Simulation summary

r2SCAN+rVV10 gives orthorhombic ZnNaRb2Cl5 [Cmc21, no. 36] a m_e* along a of 0.32 mₑ, an electron effective mass along the c axis of 0.73 mₑ and an effective electron mass in the b direction of 1.2 mₑ.

r²SCAN gives open-framework Si (Si24) a m_e* along a of 0.12 mₑ, an electron effective mass along the c axis of 0.94 mₑ and an effective electron mass in the b direction of 2.4 mₑ. In the lab, Si (phase not stated) shows an electron mass of 0.19 m_e (light electrons (smaller of two masses)).

r2SCAN+rVV10 gives trigonal Ca2TlCs3Br9 [P-3m1, no. 164] a m_n* parallel to the (001) plane of 2.9 mₑ and an electron effective mass along the c axis of 7.8 mₑ.

r²SCAN predicts that trigonal MoVCsO6 [P3, no. 143] has a m_n* parallel to the (001) plane of 2.1 mₑ.

r2SCAN+rVV10 predicts that triclinic C11H16O5 [P-1, no. 2] has an electron effective mass at 19° from [01−1] of 3.6 mₑ, an electron effective mass at 20° from [111] of 5.1 mₑ and an effective electron mass at 5° to the a direction of 13 mₑ.

r2SCAN+rVV10 gives Pr5C2Br9 [P21/c] an electron effective mass m_e* at 8° from c of 2.8 mₑ, an effective electron mass in the b direction of 3.0 mₑ and a CB effective mass m_e* at 8° from the a* direction of 12 mₑ.

r²SCAN predicts that rhombohedral RuZnLa2O6 [R-3, no. 148] has a m_n* parallel to the (001) plane of 2.7 mₑ and an electron effective mass along the c axis of 2.1 mₑ.

r2SCAN+rVV10 predicts that trigonal Ca2TeAt2 [P-3m1, no. 164] has a m_n* parallel to the (001) plane of 0.45 mₑ and an electron effective mass along the c axis of 0.98 mₑ.

r2SCAN+U predicts that V2O3 [Iba2] has a m_e* along a of 2.4 mₑ, an electron effective mass along the c axis of 2.5 mₑ and an effective electron mass in the b direction of 2.8 mₑ.

r2SCAN+rVV10 gives trigonal InSrRbCl6 [P-31c, no. 163] a m_n* parallel to the (001) plane of 0.94 mₑ and an electron effective mass along the c axis of 1.2 mₑ.

r²SCAN predicts that orthorhombic MnSr3N3 [Cmcm, no. 63] has a m_e* along a of 0.68 mₑ, an effective electron mass in the b direction of 1.1 mₑ and an electron effective mass along the c axis of 1.8 mₑ.

r2SCAN+rVV10 predicts that triclinic C7H8N2O4 [P-1, no. 2] has a CB effective mass m_e* at 9° from the a* direction of 1.3 mₑ, an electron effective mass at 7° from the b axis of 2.9 mₑ and an effective electron mass at 6° to the ab-plane normal of 9.1 mₑ.

r2SCAN+rVV10 predicts that monoclinic C12H24N2O2 [P21/c, no. 14] has an electron effective mass m_e* at 2° from c of 1.3 mₑ, an effective electron mass in the b direction of 1.8 mₑ and a CB effective mass m_e* at 2° from the a* direction of 9.9 mₑ.

r²SCAN predicts that orthorhombic CdCaSiO4 [Pnma, no. 62] has an electron effective mass along the c axis of 0.41 mₑ, an effective electron mass in the b direction of 0.43 mₑ and a m_e* along a of 0.52 mₑ.

r2SCAN+rVV10 predicts that rhombohedral FrSbO3 [R-3, no. 148] has a m_n* parallel to the (001) plane of 0.34 mₑ and an electron effective mass along the c axis of 0.42 mₑ.

r2SCAN+rVV10 gives monoclinic PtS2O8 [P21/c, no. 14] an electron effective mass at 3° from [10−1] of 10 mₑ, an effective electron mass in the b direction of 14 mₑ and an electron effective mass at 5° from [101] of 23 mₑ.

r²SCAN gives Ag2HgGeS4 [I-42m] a m_n* parallel to the (001) plane of 0.12 mₑ and an electron effective mass along the c axis of 0.17 mₑ.

r²SCAN predicts that pre-perovskite PbTiO3 [I4/m] has a m_n* parallel to the (001) plane of 2.1 mₑ and an electron effective mass along the c axis of 0.68 mₑ.

r2SCAN+rVV10 predicts that hexagonal ZrS2 [P63/mmc, no. 194] has a m_n* parallel to the (001) plane of 0.52 mₑ and an electron effective mass along the c axis of 0.82 mₑ.

r2SCAN+U gives orthorhombic TiCrNaO4 [Imma, no. 74] a m_e* along a of 1.2 mₑ, an electron effective mass along the c axis of 2.9 mₑ and an effective electron mass in the b direction of 3.8 mₑ.

r2SCAN+rVV10 predicts that orthorhombic AlCeBa2S5 [Cmc21, no. 36] has a m_e* along a of 0.42 mₑ, an electron effective mass along the c axis of 0.55 mₑ and an effective electron mass in the b direction of 1.3 mₑ.

r2SCAN+rVV10 gives rhombohedral SnTlCl3 [R-3, no. 148] a m_n* parallel to the (001) plane of 1.4 mₑ and an electron effective mass along the c axis of 0.83 mₑ.

r2SCAN+U predicts that Nd3FeO6 [Cmc21] has an electron effective mass along the c axis of 4.8 mₑ, a m_e* along a of 7.7 mₑ and an effective electron mass in the b direction of 8.1 mₑ.

r²SCAN gives rhombohedral Ti5La4Ba2O18 [R3m, no. 160] a m_n* parallel to the (001) plane of 1.5 mₑ.

r2SCAN+rVV10 predicts that triclinic PdTlLi2Br6 [P-1, no. 2] has an electron effective mass at 23° from the b axis of 0.91 mₑ, an electron effective mass m_e* at 29° from c of 1.6 mₑ and a CB effective mass m_e* at 28° from the a* direction of 7.9 mₑ.

r²SCAN predicts that orthorhombic NbTaAg2O6 [P21212, no. 18] has an effective electron mass in the b direction of 0.37 mₑ, a m_e* along a of 0.75 mₑ and an electron effective mass along the c axis of 0.88 mₑ.

r2SCAN+U+rVV10 gives Cs2VCl4F2 [C2/m] an electron effective mass m_e* at 9° from c of 16 mₑ and a CB effective mass m_e* at 9° from the a* direction of 35 mₑ.

r2SCAN+U predicts that monoclinic FeBaO2Br [C2/m, no. 12] has a m_e* along a of 19 mₑ and an effective electron mass in the b direction of 23 mₑ.

r²SCAN predicts that monoclinic CdCuIrH6 [C2, no. 5] has an effective electron mass in the b direction of 0.29 mₑ, an effective electron mass at 19° to the ab-plane normal of 0.69 mₑ and an effective electron mass at 19° to the a direction of 2.4 mₑ.

r2SCAN+U gives spinel CrLiGeO4 [Imma, no. 74] a m_e* along a of 0.52 mₑ, an electron effective mass along the c axis of 0.63 mₑ and an effective electron mass in the b direction of 0.70 mₑ.

r²SCAN gives tetragonal CuLaO3 [P4/mbm, no. 127] a m_n* parallel to the (001) plane of 1.0 mₑ and an electron effective mass along the c axis of 0.68 mₑ.

r2SCAN+U gives MnP2O7 [P-1] an electron effective mass m_e* at 10° from c of 3.0 mₑ, an effective electron mass at 26° to the a direction of 12 mₑ and an electron effective mass at 24° from [1−10] of 14 mₑ.